At the r²SCAN level, Al2As4Ba2Ca (C2/m) shows an a of 16.03 Å, a b-axis lattice constant of 4.146 Å, a cell parameter along the c axis of 7.812 Å, a theoretical density of 4.545 g cm⁻³, an average nearest-neighbor distance of 2.700 Å and a β (conventional cell) of 109.8 deg.